r2SCAN+rVV10 predicts that LiInSi2Se6 (No. 122) has a volume of the unit cell of 1008 Å³ and a number of formula units Z of 4.

vdW-DF-C09 gives Hf2TaPtS8 (No. 156) a unit-cell volume of 234.9 Å³ and a number of formula units Z of 1.

r2SCAN meta-GGA gives CsLaTeSe (R3m) a unit cell volume (hexagonal axes, Z = 3) of 481.4 Å³.

SevenNet-l3i5 (machine-learned potential) predicts that Ag4InBi (No. 216) has a cell volume V (Z = 4) of 514.2 Å³ and a volume per atom of 21.43 Å³.

MACE-MPA-0 (machine-learned potential) predicts that Tl5AgO2S (No. 123) has a unit cell volume of 264.9 Å³ and a number of atoms in the cell of 9.

DFT (PBEsol) predicts that TaPdNi2Ge2 (No. 99) has a cell volume of 82.59 Å³, a number of atoms in the cell of 6 and a volume per atom of 13.76 Å³.

r2SCAN+rVV10 predicts that Nb2GaC (niobium gallium carbide) (No. 166) has a unit cell volume (hexagonal axes) of 173.9 Å³ and a number of formula units Z of 3.

MACE-MPA-0 (machine-learned potential) gives AuCaBi (F-43m) a unit-cell volume (Z = 4) of 336.9 Å³ and a volume per atom of 28.08 Å³.

SevenNet-0 (machine-learned potential) gives ordered Cs0.5Rb1.5Te0.75Se0.25 (No. 42) a volume of the unit cell of 2533 Å³ and a number of atoms in the cell of 48.

r2SCAN meta-GGA gives NaLuCl4 (No. 60) a unit cell volume (24 atoms) of 669.8 Å³.

r2SCAN meta-GGA gives NaBaHgSb (No. 129) a cell volume of 250.6 Å³ and a number of atoms in the cell of 8.

DFT-LDA predicts that Y2Ag3 (No. 139) has a cell volume V of 204.6 Å³, a number of formula units Z of 2 and a volume per atom of 20.46 Å³.